Q: What does r2SCAN with HSE06 band edges give for Mo3Ge on InP(001) (remark: this method failed its lab check)?
A: The Ec − EF at the interface is 0.29 eV and the EF − Ev at the interface is 1.05 eV.

Q: What does r2SCAN with HSE06 band edges give for VCoSi on GaN(000-1) (remark: this method failed its lab check)?
A: The Ec − EF at the interface is 0.83 eV and the EF − Ev at the interface is 2.32 eV.

Q: What does r2SCAN+rVV10 with HSE06 band edges give for cubic TiC(100) on a tetragonal CuBSe2(110) substrate (remark: this method failed a lab check: a barrier's change between two metals on one substrate)?
A: The Ec − EF at the interface is 1.88 eV and the EF − Ev at the interface is 0.47 eV.

Q: What does r2SCAN+rVV10 with HSE06 band edges give for Mo(110) on CaTiO3(001) (orthorhombic perovskite structure)?
A: The Ec − EF at the interface is 0.04 eV.

Task: estimate the r2SCAN with HSE06 band edges result for a HfB2 contact to InGaAs2(001) (remark: this method failed a lab check: a barrier's change between two contacts on one III–V crystal; this method failed a lab check: a barrier's change between two nitrides or other such compounds on Si or Ge).
Answer: Ec − EF at the interface -0.05 eV and EF − Ev at the interface 0.57 eV

Q: What does r2SCAN+rVV10 with HSE06 band edges give for fcc Ni(111) on a rhombohedral ZnGeO3(0001) substrate (remark: this method failed a lab check: a barrier's change between two metals on one substrate)?
A: The Ec − EF at the interface is 1.45 eV and the EF − Ev at the interface is 3.01 eV.

Q: What does hybrid DFT (HSE06) give for O as an interstitial at the interface of C49-TiSi2(010) on Si(001) (1.69×10¹⁴ per cm²) (remark: another sort of site lies lower; an idealized interface; the same calculation in r2SCAN failed its lab check)?
A: The electron injection barrier at the contact is 0.78 eV and the SBH for holes is 0.37 eV.

Task: estimate the r2SCAN+rVV10 with HSE06 band edges result for hexagonal Ti(0001) on a hexagonal ZnO(11-20) substrate (remark: this method failed a lab check: a barrier's change between two metals on one substrate).
Answer: Ec − EF at the interface -0.132 eV and EF − Ev at the interface 2.65 eV

Q: What does r2SCAN+rVV10 with HSE06 band edges give for monolayer arsenene on Ag(110) (remark: this method failed a lab check: a barrier's change between two contacts, against spectra)?
A: The Ec − EF at the interface is 0.519 eV and the EF − Ev at the interface is 1.585 eV.

Task: estimate the r2SCAN+rVV10 with HSE06 band edges result for cubic HfRu(110) on a cubic ScF3(110) substrate (remark: this method failed a lab check: a barrier's change between two metals on one substrate).
Answer: Ec − EF at the interface 2.22 eV and EF − Ev at the interface 6.57 eV

Q: What does r2SCAN+rVV10 with HSE06 band edges give for tetragonal TaO2(110) on a cubic Ge(100) substrate (remark: this method failed a lab check: a barrier's change between two metals on one substrate)?
A: The Ec − EF at the interface is 0.888 eV and the EF − Ev at the interface is -0.217 eV.

Q: What does r2SCAN+rVV10 with HSE06 band edges give for cubic MgAu(100) on an orthorhombic GeAsSe(001) substrate (remark: this method failed a lab check: a barrier's change between two metals on one substrate)?
A: The Ec − EF at the interface is 0.857 eV and the EF − Ev at the interface is 1.42 eV.

Q: What does r2SCAN+rVV10 with HSE06 band edges give for Fm-3m HfC(100) on Pmc21 AlGaN2(010) [wurtzite (10-10)] (remark: this method failed a lab check: a barrier's change between two metals on one substrate)?
A: The Ec − EF at the interface is 2.25 eV and the EF − Ev at the interface is 2.14 eV.

Task: estimate the r2SCAN with hybrid band edges result for a-Ba0.7Si0.3O1.3/GaN (remark: a learned potential made the glass; this method failed a lab check: barrier for electrons).
Answer: electron barrier from GaN into Ba0.7Si0.3O1.3 1.608 eV

Task: estimate the r2SCAN+rVV10 with HSE06 band edges result for Pbcn V2C(010) on R-3c Ga2O3(0001) (remark: this method failed a lab check: a barrier's change between two metals on one substrate).
Answer: Ec − EF at the interface 0.593 eV and EF − Ev at the interface 4.04 eV

Task: estimate the r2SCAN+rVV10 with HSE06 band edges result for monolayer ZrS3 on W(100) (remark: the sheet didn't stay whole; this method failed a lab check: a barrier's change between two contacts, against spectra).
Answer: Ec − EF at the interface -0.0412 eV and EF − Ev at the interface 2.07 eV

Q: What does r2SCAN+rVV10 with HSE06 band edges give for perovskite Ti3AlC(100) on a tetragonal AgIn5Se8(001) substrate (remark: this method failed a lab check: a barrier's change between two metals on one substrate)?
A: The Ec − EF at the interface is 0.57 eV and the EF − Ev at the interface is 0.62 eV.

Task: estimate the r2SCAN+rVV10 with HSE06 band edges result for cubic TiN(100) on an orthorhombic BiInO3(110) substrate (remark: this method failed a lab check: a barrier's change between two metals on one substrate).
Answer: Ec − EF at the interface 1.95 eV and EF − Ev at the interface 1.89 eV

Task: estimate the r2SCAN+rVV10 with HSE06 band edges result for the 1L-GeSe/Co(0001) interface (remark: the sheet didn't stay whole; this method failed a lab check: a barrier's change between two contacts, against spectra).
Answer: Ec − EF at the interface 0.972 eV and EF − Ev at the interface 0.898 eV

Q: What does r2SCAN with HSE06 band edges give for Y5Si3 on N-terminated diamond(110) (remark: this method failed its lab check)?
A: The Ec − EF at the interface is 2.74 eV and the EF − Ev at the interface is 2.56 eV.

Task: estimate the r2SCAN+rVV10 with HSE06 band edges result for the interface between V(110) and BaO-terminated BaZrO3(001).
Answer: Ec − EF at the interface 0.516 eV

Q: What does r2SCAN+rVV10 with HSE06 band edges give for the interface between TiAl(101) and quartz-type SiO2(0001)?
A: The Ec − EF at the interface is 2.03 eV.

Task: estimate the r2SCAN+rVV10 with HSE06 band edges result for CoAl(110) on YOF(0001) (rhombohedral oxyfluoride structure).
Answer: Ec − EF at the interface 3.16 eV

Task: estimate the r2SCAN with hybrid band edges result for a-Nb2Zr2O9/GaN (remark: a learned potential made the glass; this method failed a lab check: barrier for electrons).
Answer: electron barrier from GaN into Nb2Zr2O9 0.935 eV